Within r2SCAN+rVV10, Ca4Au2Bi5 [P2/m] is found to have an electrons per atom (filled shells, Au 5d) of 9.8, a band centre from the Fermi level (filled shells, Au 5d) of -4.71 eV, an electrons per atom (filled shells, Bi 6s) of 1.9, a band centre from the Fermi level (filled shells, Bi 6s) of -10.97 eV, an electrons per atom (filled shells, Bi 6p) of 3.8 and a band centre from the Fermi level (filled shells, Bi 6p) of -2.53 eV.

Ir2CuZn3 [Cmmm] was studied in DFT-HSE06, where its volume equals 13.4 Å³ per atom.